* KClO3 (P3m1): r²SCAN net magnetic moment 0.00 μB per formula unit
* Co15P49 (R-3): r²SCAN net magnetic moment 0.00 μB per formula unit
* CaMgIn4Sn2 (P4/mmm): r²SCAN net magnetic moment 0.00 μB per formula unit
* RbLiSc2O4 (R-3m): r²SCAN net magnetic moment 0.00 μB per formula unit